HSE06 gives tetragonal Nb2NiRu in P4/mmm (superlattice with 1/1 periodicity) (remark: doubtful: it includes the strain energy of another functional's geometry) a ΔH_f of -0.19 eV/atom.

LDA predicts that tetragonal SrPdP in I41md (remark: doubtful: it includes the strain energy of another functional's geometry) has a ΔH_f of -1.09 eV/atom.

r2SCAN predicts that orthorhombic TiTaCr in Cmcm has a ΔH_f of 0.06 eV/atom.

r2SCAN gives Ba2SrAlSi2 in Ibam a ΔH_f of -0.38 eV/atom.

r2SCAN predicts that orthorhombic Mg3SiO4F2 in Pnma has a ΔH_f of -3.32 eV/atom.

rVV10 gives BiSc3Te6 in R3m a ΔH_f of -0.91 eV/atom.

r2SCAN+D4 gives orthorhombic ZrGeTe4 in Cmc21 a ΔH_f of -0.60 eV/atom.

r2SCAN predicts that a random alloy of AgIn0.367Al0.633O2 in R-3m has a ΔH_f of -1.79 eV/atom.

r2SCAN gives monoclinic PdAu4 in C2/m a ΔH_f of -0.06 eV/atom.

r2SCAN gives monoclinic Sc2PtGe in P21/m a ΔH_f of -1.14 eV/atom.

r2SCAN gives cubic La5Ru3Zn2 in I213 a ΔH_f of -0.39 eV/atom.

r2SCAN+U gives trigonal KNpSnBr6 in P-31c a ΔH_f of -1.59 eV/atom.

PBEsol predicts that Mg6NPAs2 in Fm-3m has a ΔH_f of -0.55 eV/atom.

vdW-DF-cx gives tetragonal HfTe4 in P4/mcc a ΔH_f of -0.48 eV/atom.

SevenNet-0+D3(BJ) (machine-learned potential) gives trigonal TlBiCl6 in P312 a ΔH_f of -1.00 eV/atom.

r2SCAN+SOC predicts that rhombohedral Sc2Bi3Sb3S12 in R3 (remark: doubtful: it includes the strain energy of another functional's geometry) has a ΔH_f of -0.74 eV/atom.